Calculated properties

K3Cu3P2 [R-3m] was studied in r2SCAN+rVV10, where its unit-cell volume (hexagonal axes) equals 541.9 Å³ and its number of atoms in the cell equals 24.
Cd2Zn4S3Se3 [P3m1] was studied in r2SCAN+SOC, where its unit-cell volume (Z = 1) equals 275.6 Å³ and its volume per atom equals 22.96 Å³.
Within SOGGA11, BaSb2P [C2/m] (remark: doubtful: it relaxed to a cell whose proportions differ from the given one's by over 8%) is found to have a unit-cell volume (16 atoms) of 511.8 Å³.
Within r²SCAN, In [I4/mmm] is found to have a unit-cell volume of 52.58 Å³ and a number of atoms in the cell of 2.